DFT results

When Ag2SnTe2S [Cmc21, no. 36] is calculated with r²SCAN+SOC (remark: The undoped crystal's own electrons and holes change the coefficient by 10 μV/K or more up to 10¹⁹ per cm³ at 300 K, up to 10²⁰ at 600 K and up to 10²⁰ at 900 K, and the second set's often at heavier doping and lower temperature too. Those values, of which some even have their sign reversed, hang on the gap, and on giving electrons and holes the same relaxation time. r2SCAN usually makes a gap too narrow. HSE06 gives these bands a gap of 0.52 eV), the Seebeck coefficient S of the undoped material at 300 K is -196 μV/K, the Seebeck coefficient S of the undoped material at 600 K is -113 μV/K and the Seebeck coefficient S of the undoped material at 900 K is -87 μV/K.
When Sr2Cu4BiAs3 [P-4m2, no. 115] is calculated with r²SCAN, the resistivity–mean free path product along the worst axis is 138 ×10⁻¹⁶ Ω m².
We ran r²SCAN on Co4SnS8(110) [F-43m, no. 216] (terminated by half a plane of S, with Co, half a plane of S and Co2SnS4 beneath, from the bulk band edges) and found that its surface EA is 5.2 eV.
We ran r²SCAN on LaAu2In4 [Pnma, no. 62] and found that its La 5d contribution to N(EF) in states per eV per La atom is 0.53, its La 4f contribution to N(EF) in states per eV per La atom is 0.10, its Au 5d contribution to N(EF) in states per eV per Au atom is 0.061, its In 5s contribution to N(EF) in states per eV per In atom is 0.065 and its In 5p contribution to N(EF) in states per eV per In atom is 0.23.
When Ni3GeS4 [C2, no. 5] is calculated with r²SCAN, the energy above hull (E_hull) is 54 meV per atom, the cohesive energy is 4.11 eV atom⁻¹ and the density ρ is 4.58 g/cm³.
When AgMgGaTe3 [I-42d, no. 122] is calculated with DD-r²SCANH with spin-orbit coupling, the calculated VBM–CBM gap is 1.7 eV.
When PrZn2PN4 [I-42m] is calculated with r²SCAN (remark: 4f levels left out), the energy above hull (E_hull) is 0.0 meV per atom and the density ρ is 6.33 g/cm³.
We ran r²SCAN on Ca3Ag9Al2 [Immm] and found that its ε2 at 0.5 eV excluding the intraband (Drude) term is 118, its ε2 at 0.75 eV excluding the intraband (Drude) term is 81, its ε2 at 1 eV excluding the intraband (Drude) term is 45, its ε2 at 1.25 eV excluding the intraband (Drude) term is 25, its ε2 at 1.5 eV excluding the intraband (Drude) term is 16 and its ε2 at 2 eV excluding the intraband (Drude) term is 10.